Calculated properties

1. orthorhombic EuHfS$_{3}$ [Pnma]: DFT-r2SCAN vibrational entropy at 50 K 22.5 J/(mol K), vibrational entropy at 100 K 61.5 J/(mol K), vibrational entropy at 200 K 126.0 J/(mol K), vibrational entropy at 298 K 170.5 J/(mol K), vibrational entropy at 600 K 254.0 J/(mol K), vibrational entropy at 1000 K 317.0 J/(mol K)
2. tetragonal ZrV$_{2}$Mn$_{3}$ [P4/mmm]: DFT-r2SCAN hull distance 27 meV/atom, E$_{coh}$ per atom 4.29 eV per atom, D(E$_{F}$) 0.58 per eV per atom, bare linear specific-heat coefficient γ$_{b}$ 8.16 mJ/(mol K²), density 6.46 g cm⁻³
3. tetragonal CaPdPtGe$_{2}$ [I-4m2]: DFT-r2SCAN hull distance 23 meV/atom, E$_{coh}$ per atom 4.69 eV per atom, D(E$_{F}$) 0.49 per eV per atom, bare linear specific-heat coefficient γ$_{b}$ 5.80 mJ/(mol K²), density 8.59 g cm⁻³, formation energy per atom including spin-orbit coupling -0.757 eV per atom
4. orthorhombic Y$_{2}$AlSn$_{2}$ [Immm]: DFT-r2SCAN hull distance 63 meV/atom, E$_{coh}$ per atom 4.32 eV per atom, D(E$_{F}$) 0.49 per eV per atom, bare linear specific-heat coefficient γ$_{b}$ 5.80 mJ/(mol K²), density 5.78 g cm⁻³, formation energy per atom including spin-orbit coupling -0.646 eV per atom
5. tetragonal ordered Sr$_{0.5}$Ca$_{0.5}$F$_{2}$ [I4$_{1}$/amd]: DFT-r2SCAN vibrational entropy at 50 K 3.6 J/(mol K), vibrational entropy at 100 K 17.7 J/(mol K), vibrational entropy at 200 K 50.1 J/(mol K), vibrational entropy at 298 K 75.3 J/(mol K), vibrational entropy at 600 K 124.5 J/(mol K), vibrational entropy at 1000 K 162.0 J/(mol K)
6. ScH3 [Fm-3m]: DFT-r2SCAN hull distance 114 meV/atom, E$_{coh}$ per atom 3.25 eV per atom, D(E$_{F}$) 0.19 per eV per atom, bare linear specific-heat coefficient γ$_{b}$ 1.80 mJ/(mol K²), density 2.98 g cm⁻³
7. monoclinic CrVS$_{3}$ [P2$_{1}$/m]: DFT-r2SCAN C$_{V}$ at 50 K 14.0 J/(mol K), C$_{V}$ at 100 K 50.5 J/(mol K), C$_{V}$ at 200 K 94.5 J/(mol K), C$_{V}$ at 298 K 109.5 J/(mol K), C$_{V}$ at 600 K 120.5 J/(mol K), C$_{V}$ at 1000 K 123.0 J/(mol K)
8. monoclinic NaEr(PO$_{4}$)F [C2/m]: DFT-r2SCAN vibrational entropy at 50 K 11.2 J/(mol K), vibrational entropy at 100 K 44.0 J/(mol K), vibrational entropy at 200 K 110.4 J/(mol K), vibrational entropy at 298 K 163.2 J/(mol K), vibrational entropy at 600 K 276.8 J/(mol K), vibrational entropy at 1000 K 372.0 J/(mol K)
9. Ba4RhAu2 [C2/m]: DFT-r2SCAN hull distance 58 meV/atom, E$_{coh}$ per atom 3.41 eV per atom, D(E$_{F}$) 0.73 per eV per atom, bare linear specific-heat coefficient γ$_{b}$ 11.97 mJ/(mol K²), density 6.35 g cm⁻³, formation energy per atom including spin-orbit coupling -0.477 eV per atom
10. monoclinic Cu$_{2}$NiO$_{4}$ [C2/c]: r²SCAN+U vibrational entropy at 50 K 5.6 J/(mol K), vibrational entropy at 100 K 26.6 J/(mol K), vibrational entropy at 200 K 77.7 J/(mol K), vibrational entropy at 298 K 124.6 J/(mol K), vibrational entropy at 600 K 228.2 J/(mol K), vibrational entropy at 1000 K 312.9 J/(mol K)
11. rhombohedral Ag$_{2}$NiCr$_{3}$Se$_{8}$ [R-3m]: DFT-r2SCAN vibrational entropy at 50 K 57 J/(mol K), vibrational entropy at 100 K 174 J/(mol K), vibrational entropy at 200 K 363 J/(mol K), vibrational entropy at 298 K 490 J/(mol K), vibrational entropy at 600 K 727 J/(mol K), vibrational entropy at 1000 K 903 J/(mol K)
12. rhombohedral ZnCN$_{2}$ [R-3m]: DFT-r2SCAN C$_{V}$ at 50 K 11.2 J/(mol K), C$_{V}$ at 100 K 32.4 J/(mol K), C$_{V}$ at 200 K 56.0 J/(mol K), C$_{V}$ at 298 K 67.6 J/(mol K), C$_{V}$ at 600 K 83.6 J/(mol K), C$_{V}$ at 1000 K 91.6 J/(mol K)
13. tetragonal CoPt$_{2}$Pd$_{2}$ [I4/mmm], at p = 5 GPa: PBEsol+DMFT Sommerfeld parameter γ 46.770 mJ/(mol K²)
14. Li3Ba2CdBi4 [P-4m2]: r²SCAN+rVV10 hull distance 0.0 meV/atom, E$_{coh}$ per atom 2.90 eV per atom, D(E$_{F}$) 0.08 per eV per atom, bare linear specific-heat coefficient γ$_{b}$ 1.9 mJ/(mol K²), density 7.25 g cm⁻³, formation energy per atom including spin-orbit coupling -0.802 eV per atom
15. tetragonal ordered AgIn$_{0.5}$Al$_{0.5}$Se$_{2}$ [I-4]: r²SCAN+rVV10, harmonic r²SCAN maximum phonon frequency ω$_{max}$ 369 cm-1, S$_{vib}$(298 K, r2SCAN) 164.4 J/(mol K), largest imaginary phonon frequency (r2SCAN, given as negative, 0 if none) 0 cm-1, single-axis r.m.s. atomic displacement √⟨u²⟩ of Ag at T = 0 K (r2SCAN meta-GGA) 0.0574 Å, average vibrational frequency of Ag (r2SCAN) 73 cm-1, average spring constant of silver atoms at the r2SCAN level with a dispersion correction 49 N/m
16. tetragonal YCoSi [I4/mmm]: DFT-r2SCAN E$_{coh}$ per atom 5.17 eV per atom, D(E$_{F}$) 0.35 per eV per atom, bare linear specific-heat coefficient γ$_{b}$ 2.49 mJ/(mol K²), density 5.46 g cm⁻³